Simulation summary

Compound, Space group, Method, Remark, RPA energy gain of ferromagnetic over antiparallel alignment [meV per magnetic atom]
CdF₆FeLi, P-31c, the RPA on the spins' coupling (on r2SCAN+U's orbitals), too small to rank the orders, 0.0